Computed values

* Hf3Ni2Cu4 in P-62m: r2SCAN density of states at the Fermi level 0.50 per eV per atom
* tetragonal Ti₃CrPd₁₂ in P4/mmm: r2SCAN density of states at the Fermi level 0.45 per eV per atom
* tetragonal Hf₂Cu₂Al in P4/mbm: r2SCAN density of states at the Fermi level 0.49 per eV per atom
* VRu2P in Cmcm: r2SCAN density of states at the Fermi level 0.59 per eV per atom